First-principles data

r²SCAN predicts that AlSY2 (Cmcm) has an interband ε_2 at 3 eV of 4.9 and an interband ε_2 at 5 eV of 6.8.
r²SCAN gives AgPt3Si4Y2 (P-4m2) a bare plasma frequency ω_pl of 5.17 eV, an rms Fermi velocity ⟨v_F²⟩^(1/2) of 7.32 ×10⁵ m/s, a ρ_0λ product of 13.7 ×10⁻¹⁶ Ω m², a minimum plasma energy ħω_p of 4.02 eV, a max. plasma freq. of 5.65 eV and a ρ_0λ along the best axis of 11.6 ×10⁻¹⁶ Ω m².
HSE06 gives Si on Al's site next to a vacancy of N in wurtzite AlN (P63mc) (remark: Si_Al–v_N(+4) may not be converged) a binding energy (> 0 is attractive) for (Si_Al–V_N)^{••••} from Si_Al^{•} + V_N^{•••} of -1.61 eV.
r2SCAN + SOC predicts that HgMg2Se4Zn (I-42m) has an undoped electrical conductivity over relaxation time along the a axis at 900 K of 0.00041 ×10¹⁸ per Ω m s and a c-axis electrical conductivity per relaxation time σ/τ of the undoped material at 900 K of 0.00033 ×10¹⁸ per Ω m s.
r2SCAN+rVV10 gives amorphous Ge33S67 (remark: a learned potential made the glass; this method failed its lab check; its conductivities tend to be low) an Allen-Feldman thermal conductivity at room temperature of 0.222 W/(m K) and a thermal diffusivity (300 K) of 0.170 mm²/s.
r2SCAN+rVV10 predicts that Cu(111) on Ta2B(101) (CuAl2 structure) has a work of interfacial separation per unit area of 4.04 J/m², a work of adhesion (capped at twice the metal surface energy) of 3.71 J/m², a θ_c of 0 ° and a film–substrate separation of 1.79 Å.
r²SCAN gives D-type erbium pyrosilicate a formation energy from the elements of -3.54 eV/atom.
r²SCAN gives Sc4Se2SiTe (P2/m) a formation energy from the elements of -1.46 eV/atom.
r²SCAN predicts that C2CoLa (Cc) has a percent a-axis strain at 1% volumetric strain of 0.36, a percent change in lattice parameter b per 1% change in volume of 0.37 and a percentage change in lattice constant c for a volume change of 1% of 0.27.
r²SCAN predicts that MgPdRuSn (F-43m) has a shear modulus of elasticity of 58.3 GPa, a Young's modulus of elasticity of 155 GPa, a Poisson's ratio ν of 0.33, a D_calc of 9.13 g/cm³, an inverse volume compressibility of 153 GPa and a universal elastic anisotropy index of 1.7.
HLE16 predicts that a (001) thin film of calcium dioxide (about 14 Å thick, with barium in place of the outermost calcium) has an electron affinity of 0.86 eV.
r2SCAN + SOC predicts that electrons in Si2Se3S (Cm) has a Seebeck coefficient α for a doping density of 1e+18/cm³ at 600 K of -576 μV K⁻¹, a Seebeck coefficient α for a doping density of 1e+19/cm³ at 600 K of -378 μV K⁻¹, a Seebeck coefficient α for a doping density of 1e+20/cm³ at 600 K of -190 μV K⁻¹ and a Seebeck coefficient α for a doping density of 1e+21/cm³ at 600 K of -65 μV K⁻¹.
r²SCAN predicts that FeRh4SnZn2 (P4/mmm) has a Re(ε) at 633 nm of 5.9 and an imaginary permittivity ε″ at 633 nm of 24.
r²SCAN predicts that AuBi2Pd (P-3m1) has a DOS at E_F with SOC of 0.41 per eV per atom.
r2SCAN with HSE06 band edges predicts that the point defect N_O in aluminium orthovanadate (I-4) (growth conditions most conducive to defect formation) has a defect formation energy E^f for a mid-gap Fermi level of 4.67 eV.
r2SCAN+rVV10 predicts that cubic NiAl(110)/cubic PbTiO3(100) (remark: this method failed a lab check: work of separation) has an interface separation energy of 1.39 J/m².
r²SCAN predicts that CrMnRhZn (F-43m) has a spontaneous magnetization of 0.045 T and a spin polarization at the Fermi level of 52 %.
PET-MAD-S 1.6 (machine-learned potential) predicts that Au5Sr (F-43m) has a lowest zone-centre optic mode frequency (negative when imaginary) of 38.25 1/cm.
r2SCAN+U+rVV10 predicts that Cl8RbSn2Ti (P-1) has a hole mass m_h at 12 degrees from [1−11] of 1.9 m_0, a hole mass m_h at 9 degrees from [11−1] of 3.4 m_0 and a hole mass m_h at 14 degrees from [011] of 27 m_0.
r²SCAN gives Fe6PdRh (Cmmm) a density of states at the Fermi level of 0.61 per eV per atom.
r²SCAN predicts that V5Mo6Mn (Immm) has a V/N of 14.1 Å^3/atom.
r2SCAN+U predicts that the neutral point defect V_O in AlFeLi2O4 (Pc) (O-rich regime) has an energy of formation of 4.33 eV.
HSE06+D3(BJ) predicts that InSbSSe2 (P3m1) (+1.5% shear strain between [11-20] and [1-100]) (remark: without LO-TO splitting) has a highest-frequency Γ mode without LO–TO splitting of 246 1/cm.
r²SCAN predicts that CoNi (P-6m2) has an interband ε_2 at 3 eV of 12 and an interband ε_2 at 5 eV of 4.2.
r²SCAN predicts that BeLi4N2O2Si (Pmmn) has a D_calc of 2.12 g/cm³ and an energy of cohesion of 4.69 eV/atom.
r²SCAN predicts that VPd4Zn (P4/mmm) has a K_0 of 167 GPa.
r²SCAN gives Ni3Pt2Sc4 (C2/m) a density of states at the Fermi level of 0.61 per eV per atom.
WC predicts that BaNi2Sb2Zr (R3m) has a density of states within about 0.2 eV of the Fermi energy of 0.358 states/eV per atom.
r2SCAN+rVV10 predicts that amorphous Si10B20N30H40 (mass density 2.261 g cm⁻³) (remark: a learned potential made the glass; this method failed its lab check; its conductivities tend to be low) has an Allen-Feldman thermal conductivity at 100 K of 0.381 W/(m K), an Allen-Feldman thermal conductivity at 150 K of 0.582 W/(m K), an Allen-Feldman thermal conductivity at 200 K of 0.744 W/(m K), an Allen-Feldman thermal conductivity at 250 K of 0.876 W/(m K), an Allen-Feldman thermal conductivity at 400 K of 1.14 W/(m K) and an Allen-Feldman thermal conductivity at 500 K of 1.25 W/(m K).
r2SCAN+rVV10 gives C6H15BrN2O4 (P21) a C46 of 0.1 GPa.
r²SCAN gives AlBi2Pd8 (C2/m) a V/N of 16.9 Å^3/atom.
r²SCAN predicts that ordered Mg0.5Hg0.5F3 (R-3) has an effective valence band density of states (300 K) of 1.4e+21 per cm³, an E(VB) − E(VB−1) in the spin channel of the valence-band maximum of 0.00 eV and an energy distance to the opposite-spin VBM of 0.39 eV.